Simulation summary

PbSn4Te5 (space group I4/mmm, #139); r²SCAN+rVV10; net moment per formula unit 0.00 μB